Cs1 Hf1 N1 O1 (#29) was studied in r2SCAN shifted to the HSE06 gap, where its direct absorption edge (α = 1 μm⁻¹) equals 4.79 eV, its calculated blueshift of the absorption onset from the bandgap equals 0.45 eV, its direct absorption edge (α = 10 μm⁻¹) equals 4.97 eV, its direct-transition absorption coefficient α(589 nm) equals 0.00 per μm and its maximum theoretical PV efficiency for a 0.5-micrometer-thick absorber (direct absorption only) equals 0.0 %.
Within r2SCAN+rVV10 shifted to the HSE06 gap, TlMgInBr6 (P312) is found to have a direct absorption edge (α = 1 μm⁻¹) of 3.40 eV, a calculated blueshift of the absorption onset from the bandgap of 0.17 eV, a direct absorption edge (α = 10 μm⁻¹) of 4.22 eV, a direct-transition absorption coefficient α(589 nm) of 0.00 per μm and a maximum theoretical PV efficiency for a 0.5-micrometer-thick absorber (direct absorption only) of 1.8 %.
C16H10Br2F4N2 (P-1) was studied in r2SCAN+rVV10 shifted to the HSE06 gap, where its direct absorption edge (α = 1 μm⁻¹) equals 3.89 eV, its calculated blueshift of the absorption onset from the bandgap equals 0.09 eV, its direct absorption edge (α = 10 μm⁻¹) equals 4.29 eV, its direct-transition absorption coefficient α(589 nm) equals 0.00 per μm and its maximum theoretical PV efficiency for a 0.5-micrometer-thick absorber (direct absorption only) equals 0.1 %.
Li1 Nb1 O8 P2 (#12) was studied in r2SCAN shifted to the HSE06 gap, where its direct absorption edge (α = 1 μm⁻¹) equals 4.66 eV, its calculated blueshift of the absorption onset from the bandgap equals 0.26 eV, its direct absorption edge (α = 10 μm⁻¹) equals 4.81 eV, its direct-transition absorption coefficient α(589 nm) equals 0.00 per μm and its maximum theoretical PV efficiency for a 0.5-micrometer-thick absorber (direct absorption only) equals 0.0 %.
C28H28CoN2O6 (P-1) was studied in r2SCAN+rVV10 shifted to the HSE06 gap, where its direct absorption edge (α = 1 μm⁻¹) equals 3.25 eV, its calculated blueshift of the absorption onset from the bandgap equals 0.38 eV, its direct absorption edge (α = 10 μm⁻¹) equals 3.42 eV, its direct-transition absorption coefficient α(589 nm) equals 0.00 per μm and its maximum theoretical PV efficiency for a 0.5-micrometer-thick absorber (direct absorption only) equals 2.8 %.
Within r2SCAN shifted to the HSE06 gap, Ac1 Ca2 O6 Sb1 (#7) is found to have a direct absorption edge (α = 1 μm⁻¹) of 5.88 eV, a calculated blueshift of the absorption onset from the bandgap of 0.37 eV, a direct absorption edge (α = 10 μm⁻¹) of 6.34 eV, a direct-transition absorption coefficient α(589 nm) of 0.00 per μm and a maximum theoretical PV efficiency for a 0.5-micrometer-thick absorber (direct absorption only) of 0.0 %.
Within r2SCAN+U+rVV10 shifted to the HSE06 gap, Mn3 O8 Pd1 (#166) is found to have a direct absorption edge (α = 1 μm⁻¹) of 3.27 eV, a calculated blueshift of the absorption onset from the bandgap of 0.24 eV, a direct absorption edge (α = 10 μm⁻¹) of 3.72 eV, a direct-transition absorption coefficient α(589 nm) of 0.00 per μm and a maximum theoretical PV efficiency for a 0.5-micrometer-thick absorber (direct absorption only) of 2.5 %.
Within r2SCAN+U shifted to the HSE06 gap, Cr1 In1 O6 U1 (#163) is found to have a direct absorption edge (α = 1 μm⁻¹) of 3.23 eV, a calculated blueshift of the absorption onset from the bandgap of 0.38 eV, a direct absorption edge (α = 10 μm⁻¹) of 3.39 eV, a direct-transition absorption coefficient α(589 nm) of 0.00 per μm and a maximum theoretical PV efficiency for a 0.5-micrometer-thick absorber (direct absorption only) of 3.8 %.
Within r2SCAN+U shifted to the HSE06 gap, Cr1 Fe1 Mg1 O4 (#91) is found to have a direct absorption edge (α = 1 μm⁻¹) of 3.24 eV, a calculated blueshift of the absorption onset from the bandgap of 0.13 eV, a direct absorption edge (α = 10 μm⁻¹) of 3.72 eV, a direct-transition absorption coefficient α(589 nm) of 0.00 per μm and a maximum theoretical PV efficiency for a 0.5-micrometer-thick absorber (direct absorption only) of 2.6 %.
beta-Mg$_{2}$P$_{2}$O$_{7}$ was studied in r2SCAN shifted to the HSE06 gap, where its direct absorption edge (α = 1 μm⁻¹) equals 7.91 eV, its calculated blueshift of the absorption onset from the bandgap equals 0.42 eV, its direct absorption edge (α = 10 μm⁻¹) equals 9.38 eV, its direct-transition absorption coefficient α(589 nm) equals 0.00 per μm and its maximum theoretical PV efficiency for a 0.5-micrometer-thick absorber (direct absorption only) equals 0.0 %.
Within r2SCAN shifted to the HSE06 gap, Ca1 O11 Ti5 (#62) is found to have a direct absorption edge (α = 1 μm⁻¹) of 4.59 eV, a calculated blueshift of the absorption onset from the bandgap of 0.42 eV, a direct absorption edge (α = 10 μm⁻¹) of 4.81 eV, a direct-transition absorption coefficient α(589 nm) of 0.00 per μm and a maximum theoretical PV efficiency for a 0.5-micrometer-thick absorber (direct absorption only) of 0.0 %.
Br1 I5 K6 (#12) was studied in r2SCAN+rVV10 shifted to the HSE06 gap, where its direct absorption edge (α = 1 μm⁻¹) equals 5.04 eV, its calculated blueshift of the absorption onset from the bandgap equals 0.02 eV, its direct absorption edge (α = 10 μm⁻¹) equals 5.97 eV, its direct-transition absorption coefficient α(589 nm) equals 0.00 per μm and its maximum theoretical PV efficiency for a 0.5-micrometer-thick absorber (direct absorption only) equals 0.0 %.
Within r2SCAN shifted to the HSE06 gap, F1 La1 O3 Se1 (#2) is found to have a direct absorption edge (α = 1 μm⁻¹) of 5.88 eV, a calculated blueshift of the absorption onset from the bandgap of 0.01 eV, a direct absorption edge (α = 10 μm⁻¹) of 6.23 eV, a direct-transition absorption coefficient α(589 nm) of 0.00 per μm and a maximum theoretical PV efficiency for a 0.5-micrometer-thick absorber (direct absorption only) of 0.0 %.
Within r2SCAN+U shifted to the HSE06 gap, Cr1 K3 O8 P2 (#12) is found to have a direct absorption edge (α = 1 μm⁻¹) of 5.17 eV, a calculated blueshift of the absorption onset from the bandgap of 0.17 eV, a direct absorption edge (α = 10 μm⁻¹) of 5.70 eV, a direct-transition absorption coefficient α(589 nm) of 0.00 per μm and a maximum theoretical PV efficiency for a 0.5-micrometer-thick absorber (direct absorption only) of 0.0 %.
Cd1 F4 Na2 (#55) was studied in r2SCAN shifted to the HSE06 gap, where its direct absorption edge (α = 1 μm⁻¹) equals 6.80 eV, its calculated blueshift of the absorption onset from the bandgap equals 0.70 eV, its direct absorption edge (α = 10 μm⁻¹) equals 7.39 eV, its direct-transition absorption coefficient α(589 nm) equals 0.00 per μm and its maximum theoretical PV efficiency for a 0.5-micrometer-thick absorber (direct absorption only) equals 0.0 %.
O13 P3 Rh1 Si2 (#150) was studied in r2SCAN shifted to the HSE06 gap, where its direct absorption edge (α = 1 μm⁻¹) equals 4.64 eV, its calculated blueshift of the absorption onset from the bandgap equals 0.26 eV, its direct absorption edge (α = 10 μm⁻¹) equals 6.46 eV, its direct-transition absorption coefficient α(589 nm) equals 0.00 per μm and its maximum theoretical PV efficiency for a 0.5-micrometer-thick absorber (direct absorption only) equals 0.0 %.
K2 O8 P2 Rb1 Tb1 (#164) was studied in r2SCAN shifted to the HSE06 gap (remark: 4f levels left out), where its direct absorption edge (α = 1 μm⁻¹) equals 7.05 eV, its calculated blueshift of the absorption onset from the bandgap equals 0.36 eV, its direct absorption edge (α = 10 μm⁻¹) equals 7.61 eV, its direct-transition absorption coefficient α(589 nm) equals 0.00 per μm and its maximum theoretical PV efficiency for a 0.5-micrometer-thick absorber (direct absorption only) equals 0.0 %.
C8H8CuN14O4 (P21/c) was studied in r2SCAN+rVV10 shifted to the HSE06 gap, where its direct absorption edge (α = 1 μm⁻¹) equals 4.40 eV, its calculated blueshift of the absorption onset from the bandgap equals 0.01 eV, its direct absorption edge (α = 10 μm⁻¹) equals 6.64 eV, its direct-transition absorption coefficient α(589 nm) equals 0.00 per μm and its maximum theoretical PV efficiency for a 0.5-micrometer-thick absorber (direct absorption only) equals 0.0 %.
Within r2SCAN+rVV10 shifted to the HSE06 gap, C$_{5}$H$_{5}$N$_{5}$O (#14) is found to have a direct absorption edge (α = 1 μm⁻¹) of 4.35 eV, a calculated blueshift of the absorption onset from the bandgap of 0.02 eV, a direct absorption edge (α = 10 μm⁻¹) of 4.43 eV, a direct-transition absorption coefficient α(589 nm) of 0.00 per μm and a maximum theoretical PV efficiency for a 0.5-micrometer-thick absorber (direct absorption only) of 0.0 %.
Within r2SCAN+U+rVV10 shifted to the HSE06 gap, Cl8 Fe1 Mg3 (#12) is found to have a direct absorption edge (α = 1 μm⁻¹) of 5.27 eV, a calculated blueshift of the absorption onset from the bandgap of 1.36 eV, a direct absorption edge (α = 10 μm⁻¹) of 6.32 eV, a direct-transition absorption coefficient α(589 nm) of 0.00 per μm and a maximum theoretical PV efficiency for a 0.5-micrometer-thick absorber (direct absorption only) of 0.0 %.
Within r2SCAN+rVV10 shifted to the HSE06 gap, C11H18Cl3N3O3 (Pc) is found to have a direct absorption edge (α = 1 μm⁻¹) of 5.80 eV, a calculated blueshift of the absorption onset from the bandgap of 0.05 eV, a direct absorption edge (α = 10 μm⁻¹) of 6.04 eV, a direct-transition absorption coefficient α(589 nm) of 0.00 per μm and a maximum theoretical PV efficiency for a 0.5-micrometer-thick absorber (direct absorption only) of 0.0 %.
Within r2SCAN+rVV10 shifted to the HSE06 gap, Cs2Sr3I8 (C2/m) is found to have a direct absorption edge (α = 1 μm⁻¹) of 5.15 eV, a calculated blueshift of the absorption onset from the bandgap of 0.12 eV, a direct absorption edge (α = 10 μm⁻¹) of 5.55 eV, a direct-transition absorption coefficient α(589 nm) of 0.00 per μm and a maximum theoretical PV efficiency for a 0.5-micrometer-thick absorber (direct absorption only) of 0.0 %.
Br6 Cs1 V1 Y1 (#149) was studied in r2SCAN+U+rVV10 shifted to the HSE06 gap, where its direct absorption edge (α = 1 μm⁻¹) equals 4.18 eV, its calculated blueshift of the absorption onset from the bandgap equals 0.17 eV, its direct absorption edge (α = 10 μm⁻¹) equals 5.91 eV, its direct-transition absorption coefficient α(589 nm) equals 0.00 per μm and its maximum theoretical PV efficiency for a 0.5-micrometer-thick absorber (direct absorption only) equals 0.0 %.
F3 O1 Ta1 (#63) was studied in r2SCAN+rVV10 shifted to the HSE06 gap, where its direct absorption edge (α = 1 μm⁻¹) equals 4.85 eV, its calculated blueshift of the absorption onset from the bandgap equals 0.00 eV, its direct-transition absorption coefficient α(589 nm) equals 0.00 per μm and its maximum theoretical PV efficiency for a 0.5-micrometer-thick absorber (direct absorption only) equals 0.0 %.